First-principles data

Formula; Symmetry; Method; Density of states at the Fermi level [per eV per atom]
IrLa₃Te₂; No. 70; r²SCAN+rVV10; 0.59
Pd₄SrBa; No. 216; r2SCAN; 0.26
Ga₂RhLa; No. 65; r2SCAN; 0.68
ZrSe; No. 194; r2SCAN; 0.36
Au₃NiSc₄; No. 123; r2SCAN; 0.63
FeIr₂Si; No. 123; r2SCAN; 0.32
HgNi; No. 221; r2SCAN; 0.58
NpAg₂LiS₄; No. 10; r2SCAN; 0.059